First-principles data

## Cu3MgV4O14 (P1)
r²SCAN results
formation energy from the elements: -2.11 eV per atom

## Cu2Ni3S4 (P321)
r²SCAN+rVV10 results
formation energy from the elements: -0.37 eV per atom

## LiAgSn2Br6 (R3)
r²SCAN+rVV10 results
formation energy from the elements: -0.90 eV per atom

## MgIn2S4 (magnesium indium sulfide) (I-42m)
r²SCAN+rVV10 results
formation energy from the elements: -0.99 eV per atom

## Ir2CuAl (P4/mmm)
PET-OMat-S (machine-learned potential) results
formation energy from the elements: -0.38 eV per atom

## Rh3Sb (P63/mmc)
GGA-PBEsol results
formation energy from the elements: -0.22 eV per atom

## C12H11N3O3 (P-1)
r²SCAN+rVV10 results
formation energy from the elements: -0.12 eV per atom

## V4NiGa (Cmmm)
SevenNet-0 (machine-learned potential) results
formation energy from the elements: -0.17 eV per atom

## NbVMo2 (Fm-3m)
MACE-MPA-0 (machine-learned potential) results
formation energy from the elements: -0.10 eV per atom

## RaGd2PdO5 (P4/mbm)
r²SCAN results
formation energy from the elements: -2.85 eV per atom

## Ag2AuSn (I-4m2)
r²SCAN results
formation energy from the elements: -0.01 eV per atom

## Zr6GaBi2 (P-62m)
r²SCAN results
formation energy from the elements: -0.53 eV per atom